First-principles data

With MACE-MPA-0 (machine-learned potential), we obtain for Ru3Mo4 [I4/mmm] (remark: doubtful: it relaxed to a cell whose proportions differ from the given one's by over 8%) a unit cell volume (Z = 2) of 209.3 Å³.

Calculations on Sr6In2O [Fm-3m] with MACE-MPA-0 (machine-learned potential) yield a volume of the unit cell of 1222 Å³ and a number of atoms in the cell of 36.

Calculations on BN [P63/mmc] with r²SCAN+D4 yield a cell volume V of 38.24 Å³ and a number of atoms in the cell of 4.

With DFT-LDA, we obtain for LuB12 [Fm-3m] a unit-cell volume of 397.6 Å³, a number of formula units Z of 4 and a volume per atom of 7.646 Å³.